Calculated properties

- HgNa$_{2}$F$_{6}$ in P-31m: r2SCAN meta-GGA E$_{form}$ -1.91 eV atom⁻¹
- Na5SbS4I2 in Amm2: r2SCAN+rVV10 magnetic moment per atom 0.00 Bohr magnetons per atom
- cubic strontium fluoride: PET-OMAD-S (machine-learned potential) polycrystalline longitudinal elastic wave velocity v$_{l}$ 5.267 km/s, transverse elastic wave velocity in the polycrystal 2.848 km/s, Θ$_{D}$ (elastic) 376.3 K; vs observed: longitudinal speed of sound = 5.228 km/s (260 K, Hill average of single-crystal elastic constants), transverse speed of sound = 2.844 km/s (fluorite, 300 K, Hill average of single-crystal constants, ultrasonic pulse), Debye temperature = 378 K (cubic, single crystal)
- BiRaCs in P4/nmm: r2SCAN+rVV10 magnetic moment per atom 0.00 Bohr magnetons per atom
- IrTh$_{2}$Si$_{3}$ in P6/mmm: r2SCAN meta-GGA D$_{calc}$ 9.90 g/cm³, cohesive energy per atom 6.50 eV atom⁻¹, electronic density of states at the Fermi level N(E$_{F}$) 0.32 per eV per atom
- V3O3F2 in C2/c: r2SCAN+U D$_{calc}$ 4.47 g/cm³
- B3 zinc oxide, -1% equibiaxial strain in (001): PBEsol on HSE06 bands+SOC electron mobility averaged over all directions at 300 K 307.0 cm² V⁻¹ s⁻¹, μ$_{n}$ (∥ strain plane, avg., 300 K) 306.9 cm² V⁻¹ s⁻¹, cross-plane electron mobility (normal to the strained plane, 300 K) 307.3 cm² V⁻¹ s⁻¹; vs observed: unstrained ZnO (zincite, P63mc): electron mobility = 200 cm²/(V s) (lattice mobility)
- LaCuOS in P4/nmm: HSE06 hybrid DFT calculated smallest direct band-gap energy E$_{g}$,dir 2.89 eV; vs observed: band gap = 3.14 eV (tetragonal, direct)
- NbCs$_{3}$Te$_{4}$ in P-42$_{1}$c: r2SCAN meta-GGA E$_{form}$ -1.04 eV atom⁻¹
- Cu$_{2}$BaO$_{3}$ in P4$_{1}$2$_{1}$2: r2SCAN meta-GGA degree of spin polarisation of a current flowing in the best direction 0.0 %, maximum altermagnetic spin splitting 0.00 eV, mean altermagnetic spin-splitting energy ⟨ΔE⟩ 0.000 eV, energy of the lowest non-altermagnetic order relative to the lowest altermagnetic order -5.3 meV per magnetic atom
- ordered Mg$_{0.5}$Zn$_{0.5}$As$_{2}$ in F222: r2SCAN meta-GGA magnetic moment per atom 0.00 Bohr magnetons per atom
- ilmenite-type VCuO$_{3}$ in R-3: r2SCAN meta-GGA D$_{calc}$ 5.47 g/cm³, energy relative to competing phases -7 meV/atom, cohesive energy per atom 5.33 eV atom⁻¹